Ag3In2GaSe6 (C2/m, monoclinic) / r²SCAN / cell volume V: 524.5 Å³ / number of formula units Z: 2
Fe2CoNi (I-4m2) / PET-OMat-S (machine-learned potential) / volume of the conventional unit cell (8 atoms): 90.34 Å³
Li4P4O8N4H4·4H2O (P-1) / r²SCAN / volume of the unit cell: 343.4 Å³ / number of atoms in the cell: 36
Co4Ir3 (R-3m) / r²SCAN / unit cell volume (hexagonal axes): 265.0 Å³ / number of atoms in the cell: 21
Ge10O17 (P1, triclinic) / r²SCAN / volume of the conventional unit cell: 300.8 Å³ / number of atoms in the cell: 27
anatase hafnia (I41/amd, tetragonal) / GGA-PBEsol / unit cell volume (Z = 4): 168.0 Å³
Al2SiSe (I-42d, tetragonal) / r²SCAN / cell volume (Z = 4): 374.9 Å³
Ru7B3 (P63mc, hexagonal) / GGA-PBE / unit cell volume: 230.6 Å³ / number of formula units Z: 2 / volume per atom: 11.53 Å³
Nb3Mo13 (Amm2, orthorhombic) / GGA-PBEsol / unit cell volume (32 atoms): 502.0 Å³ / volume per atom: 15.69 Å³
Mg2YSbO6 (R3, rhombohedral) / SevenNet-l3i5 (machine-learned potential) / volume of the unit cell (hexagonal axes, Z = 3): 363.0 Å³ / volume per atom: 12.10 Å³
calcium hexafluorotitanate (CaTiF6) (Fm-3m, cubic) / r²SCAN / volume of the conventional unit cell: 563.1 Å³ / number of formula units Z: 4 / volume per atom: 17.60 Å³
Sc2V4In3C3 (C2/c, monoclinic) / r²SCAN / unit cell volume (Z = 4): 704.6 Å³
Suzuki-type Li6MgBr8 (Fm-3m) / HSE / unit cell volume: 1333 Å³ / number of formula units Z: 4
ZrCu5Ga (P4/mmm, tetragonal) / GGA-PBEsol / unit-cell volume: 100.1 Å³ / number of formula units Z: 1
PtAl3 (R-3m) / GGA-PBEsol / conventional cell volume (hexagonal axes): 187.3 Å³ / number of formula units Z: 3
Ni2GaAl (P4/mmm, tetragonal) / r2SCAN+rVV10 / cell volume V: 46.85 Å³ / number of formula units Z: 1
Mg2Lu3In (P-3m1, trigonal) / HSE / unit cell volume: 153.3 Å³ / number of formula units Z: 1
Li2MgO2 (P-3m1, trigonal) / r²SCAN / unit cell volume (Z = 1): 42.10 Å³
Ir3Co5 (Cmm2, orthorhombic) / PET-OMat-S (machine-learned potential) / unit-cell volume: 197.3 Å³ / number of formula units Z: 2
VZrTiN3 (I4mm, tetragonal) / SevenNet-0 (machine-learned potential) / volume of the unit cell (Z = 2): 124.7 Å³
HfRuSi (Ima2, orthorhombic) / r²SCAN / cell volume V: 557.3 Å³ / number of atoms in the cell: 36 / volume per atom: 15.48 Å³
VTe4Br (C2/c, monoclinic) / r2SCAN+rVV10 / unit cell volume (24 atoms): 700.6 Å³
ReMo2Mn (F-43m, cubic) / r²SCAN (remark: not the ground state; doubtful) / conventional cell volume (Z = 4): 236.7 Å³
Hf4ZrCo5 (P4/mmm) / MACE-MPA-0 (machine-learned potential) / cell volume: 157.4 Å³ / number of formula units Z: 1